First-principles data

At the r2SCAN level, CdGeO3 (#15) shows an elongation of the equilibrium shape of 1.24, a flatness of the equilibrium shape of 1.21, a share of the equilibrium shape on its main form of face of 46 %, a mean surface energy of the equilibrium shape of 0.83 J/m², a formation energy of a 5 nm particle of -1.549 eV per atom and a sphericity of the equilibrium shape of 0.885.